Simulation summary

Al2Ga2Sc3N7 (space group #166), in the Sc3In2Al2N7 lattice by r2SCAN -> wavenumber of the lowest-lying optical phonon at the Brillouin zone centre (negative if imaginary) -122.8 cm-1